CdO (Pm-3m) by r2SCAN+SOC (remark: The undoped crystal's own electrons and holes change the coefficient by 10 μV/K or more up to 10²¹ per cm³ at 300 K, up to 10²¹ at 600 K and up to 10²¹ at 900 K, and the second set's often at heavier doping and lower temperature too. Those values hang on the overlap, and on giving electrons and holes the same relaxation time. r2SCAN can close a real gap. HSE06 gives these bands no gap) => ni(300 K) 1.6e+20 per cm³, ni(600 K) 1.9e+20 per cm³, ni(900 K) 2.4e+20 per cm³
β-tin(II) sulfide (Cmcm) by r2SCAN+SOC (remark: The undoped crystal's own electrons and holes change the coefficient by 10 μV/K or more up to 10¹⁸ per cm³ at 600 K and up to 10¹⁹ at 900 K, and the second set's often at heavier doping and lower temperature too. Those values hang on the gap, and on giving electrons and holes the same relaxation time. r2SCAN usually makes a gap too narrow. HSE06 gives these bands a gap of 0.55 eV) => ni(300 K) 1.1e+16 per cm³, ni(600 K) 7.2e+17 per cm³, ni(900 K) 4e+18 per cm³
ZnScRhO4 (Imma) by r2SCAN+SOC (remark: The undoped crystal's own electrons and holes change the coefficient by 10 μV/K or more up to 10¹⁸ per cm³ at 900 K, and the second set's often at heavier doping and lower temperature too. Those values hang on the gap, and on giving electrons and holes the same relaxation time. r2SCAN usually makes a gap too narrow. HSE06 gives these bands a gap of 2.66 eV) => ni(600 K) 1.3e+15 per cm³, ni(900 K) 1.2e+17 per cm³
strontium tin telluride (Sr3SnTe4) (P4/mmm) by HSE06+SOC => ni(600 K) 1.2e+15 per cm³, ni(900 K) 6.8e+16 per cm³
barium nickel oxide (BaNiO2) (Cmcm) by r2SCAN+U+SOC => ni(900 K) 1.5e+16 per cm³
vacancy-ordered double perovskite cesium hexaiodostannate(IV) by r2SCAN+SOC (remark: The undoped crystal's own electrons and holes change the coefficient by 10 μV/K or more up to 10¹⁸ per cm³ at 300 K, up to 10¹⁹ at 600 K and up to 10²⁰ at 900 K, and the second set's often at heavier doping and lower temperature too. Those values, of which some even have their sign reversed, hang on the gap, and on giving electrons and holes the same relaxation time. r2SCAN usually makes a gap too narrow. HSE06 gives these bands a gap of 0.64 eV) => ni(300 K) 2.1e+17 per cm³, ni(600 K) 4.9e+18 per cm³, ni(900 K) 2e+19 per cm³
zinc-blende Ge0.5Si0.5 by HSE06+SOC => ni(600 K) 2.5e+15 per cm³, ni(900 K) 1.4e+17 per cm³
scandium sesquitelluride (Fddd) by HSE06+SOC => ni(300 K) 7.1e+16 per cm³, ni(600 K) 2.6e+18 per cm³, ni(900 K) 1.2e+19 per cm³
α-BaAl2Ge2 by r2SCAN+SOC (remark: The undoped crystal's own electrons and holes change the coefficient by 10 μV/K or more up to 10²⁰ per cm³ at 300 K, up to 10²⁰ at 600 K and up to 10²⁰ at 900 K, and the second set's often at heavier doping and lower temperature too. Those values, of which some even have their sign reversed, hang on the overlap, and on giving electrons and holes the same relaxation time. r2SCAN can close a real gap. HSE06 gives these bands no gap) => ni(300 K) 5.6e+19 per cm³, ni(600 K) 9e+19 per cm³, ni(900 K) 1.4e+20 per cm³
yttrium rhodium tin silicide (Y3Rh9Sn3Si2) (P-62m) by HSE06+SOC => ni(300 K) 4e+21 per cm³, ni(600 K) 4e+21 per cm³, ni(900 K) 4.1e+21 per cm³
LaCoC2 (Cc) by HSE06+SOC => ni(300 K) 2.1e+17 per cm³, ni(600 K) 1.1e+19 per cm³, ni(900 K) 5.4e+19 per cm³
Mg2CoH5 (P4/nmm) by HSE06+SOC => ni(900 K) 5e+16 per cm³